DFT results

| crystal | space group | system | functional | remark | result |
|---|---|---|---|---|---|
| CsNbCl6 | C2/c | - | r²SCAN+rVV10 | - | total magnetic moment per atom 0.00 μB/atom |
| Ca3UNp2N6 | C2/m | - | DFT (r2SCAN) | - | NN U–N separation 2.31 angstrom; NN Np–N separation 2.41 angstrom; NN Ca–N separation 2.55 angstrom |
| LiAl(NH2)4 | P2_1/c | Tm-on-Li substitution (Tm(Li)), chemical potential limit: equilibrium with host decomposition phases | r²SCAN+rVV10 with HSE06 band edges | further charges may be stable | formation energy (E_F = E_g/2) 1.56 eV |
| (011)-oriented LiTlBr4 surface | P2_1/c | - | r²SCAN+rVV10 | - | surface formation energy 0.13 J m⁻² |
| Ni14RhPt | Amm2 | - | DFT (r2SCAN) | - | magnetic moment at the Rh site 0.67 μ_B; magnetic moment at the Pt site 0.32 μ_B |
| Ni5Al | Cmmm | - | DFT (r2SCAN) | - | Drude plasma frequency 4.73 eV; root mean square (RMS) electron velocity on the Fermi surface 3.91 ×10⁵ m/s; ρ·λ 10.5 ×10⁻¹⁶ Ω m²; minimum plasma frequency 4.38 eV; largest intraband plasma frequency 5.09 eV; best-axis ρλ 9.39 ×10⁻¹⁶ Ω m² |
| Ba4SbAsO | I4mm | - | r²SCAN+rVV10 | - | energy above the convex hull 0.0 meV atom⁻¹; cohesion energy 4.33 eV atom⁻¹; density 5.24 g/cc; formation energy with SOC -1.816 eV atom⁻¹ |
| C4H8N2OS | P2_1/c | - | r²SCAN+rVV10 | - | bulk/shear modulus ratio 3.29; longitudinal wave velocity 3.64 km s⁻¹; S-wave velocity V_S 1.69 km s⁻¹; average sound velocity 1.90 km s⁻¹; characteristic Debye temperature Θ 268 K; glass limit of κ_lat 0.87 W/m-K |
| Pd8AgGa2 | C2/m | - | DFT (r2SCAN) | - | average atomic basin volume of palladium from Bader analysis 15.9 Å3; average atomic basin volume of silver from Bader analysis 16.4 Å3; average atomic basin volume of gallium from Bader analysis 11.4 Å3 |
| Y4Ni2Zn3 | P2/m | - | DFT (r2SCAN) | - | N_4d(E_F) of Y in states/(eV·Y atom) 0.81; N_3d(E_F) of Ni in states/(eV·Ni atom) 0.35; N_3d(E_F) of Zn in states/(eV·Zn atom) 0.009 |
| Tl3Y2CrSe6 | C2/m | - | r²SCAN+rVV10 | - | mean atoms-in-molecules (AIM) charge on Tl 0.56 e; mean atoms-in-molecules (AIM) charge on Y 1.94 e; mean atoms-in-molecules (AIM) charge on Cr 1.30 e; mean atoms-in-molecules (AIM) charge on Se -1.15 e |
| LaZr4Se8 | R-3m | - | r²SCAN+rVV10 | - | EFG tensor eigenvalue V_zz for La -4.05 ×10²¹ V/m²; (V_xx − V_yy)/V_zz at the La site 0.00; La quadrupolar coupling magnitude 20.2 MHz; position of the highest-frequency peak in the lanthanum NQR spectrum 4.33 MHz |
| Ca4SiN4 | P-1 | - | DFT (r2SCAN) | - | elastic constant C44 61.4 GPa; elastic constant C55 52.7 GPa; elastic constant C66 55.2 GPa; elastic constant C14 -8.2 GPa; elastic constant C15 22.4 GPa; elastic constant C16 -27.9 GPa |
| Ca3WO6 (001)/GaAs (100) interface, lattice match 2 | - | - | r²SCAN+rVV10 | - | W_sep 1.45 J m⁻²; minimum atom–atom distance between film and substrate 1.86 angstrom; dipole potential step across the interface -2.33 eV |
| PrRhO3 | Pnma | at 600 K | DFT (r2SCAN) | - | lattice contribution to the thermal conductivity along a within one grain of size 100 nm 3.1 W/m-K; lattice thermal conductivity κ_L of an individual 100 nm crystallite along the b axis 2.8 W/m-K; intragranular κ_lat along the c axis (grain size 100 nm) 2.8 W/m-K |
| amorphous Ge36Sb16As8Te40 | - | - | r²SCAN+D3 | a learned potential made the glass | calculated bandgap without tail states 0.978 eV |
| Au2MnSn | P4/mmm | - | DFT (r2SCAN) | - | unscreened free-electron (Drude) plasma energy 6.18 eV; minimum unscreened plasma energy over polarizations 5.62 eV; energy of the lowest plasmon mode 11.46 eV; Q_LSP (−ε′/ε″) at 633 nm 0.62; fraction of incident sunlight absorbed by an opaque specimen 30 %; visible light transmittance of a 10 nm film 19 % |
| Hf3TaN2 | Cmcm | - | DFT (r2SCAN) | - | 5d-projected electron count per Hf site in the occupied bands 2.8; occupied Hf 5d band center relative to the Fermi level -2.72 eV; 5d-projected electron count per Ta site in the occupied bands 3.7; occupied Ta 5d band center relative to the Fermi level -2.71 eV; 2p-projected electron count per N site in the occupied bands 4.0; occupied N 2p band center relative to the Fermi level -5.81 eV |
| ordered Mg0.125Zn0.875O | P3m1 | N-on-O substitution (N(O)), Wyck. 1b, frac. coords. 1/3 2/3 0.88 | hybrid DFT (HSE06) | - | (1+/0) donor level above the valence band 0.23 eV; (1+/0) donor level below the conduction band 2.59 eV; (0/1-) acceptor level above the valence band 1.51 eV; (0/1-) acceptor level below the conduction band 1.30 eV |
| NiSb2O6 | P42/mnm | - | r²SCAN+U | - | largest phonon frequency in the Brillouin zone 797 cm⁻¹; phonon band center 403 cm⁻¹; first-moment Debye temperature 773 K; widest phononic band gap 62 cm⁻¹; energy of zero-point lattice vibrations 74.9 meV atom⁻¹; specific heat c_v at 298 K 0.407 J g⁻¹ K⁻¹ |
| Nb5N6 | P6_3/mcm | - | DFT (r2SCAN) | - | N_4d(E_F) of Nb in states/(eV·Nb atom) 0.69; N_2p(E_F) of N in states/(eV·N atom) 0.15 |
| Zr4Co3Cu | Pmm2 | - | DFT (r2SCAN) | elastically unstable | elastic constant C44 61.2 GPa; elastic constant C55 -26.2 GPa; elastic constant C66 68.3 GPa |
| Sr7Zr(BO3)6 | R-3 | O vacancy, site 18f at 0.01 0.74 0.8, in the growth that favours it most | r²SCAN with HSE06 band edges | - | defect formation energy ΔH_D,q (q = +2, E_F = E_V) -4.40 eV; defect formation energy ΔH_D,q (q = +1, E_F = E_V) -1.31 eV; defect formation energy ΔH_D,q (q = 0, E_F = E_V) 2.15 eV; defect formation energy ΔH_D,q (q = -1, E_F = E_V) 7.51 eV |
| P2S7 | P-1 | conduction electrons | r²SCAN + spin-orbit coupling | - | Seebeck coefficient S at T = 900 K and doping concentration 1e+18 cm⁻³ -718 uV/K; Seebeck coefficient S at T = 900 K and doping concentration 1e+19 cm⁻³ -520 uV/K; Seebeck coefficient S at T = 900 K and doping concentration 1e+20 cm⁻³ -324 uV/K; Seebeck coefficient S at T = 900 K and doping concentration 1e+21 cm⁻³ -143 uV/K |